{"formula": "Ge2Sn", "sg": "I4_1/amd, tetragonal", "xc": "PBEsol", "lowest optical-branch frequency at the BZ center (negative for an imaginary mode) [cm-1]": 48.75, "mean linear expansion coefficient α at 300 K [×10⁻⁶ K⁻¹]": 5.355, "mode-averaged Grüneisen parameter at T = 300 K": 0.611, "Cp at 300 K [J/(mol K)]": 71.10, "entropy at 298.15 K [J/(mol K)]": 112.11}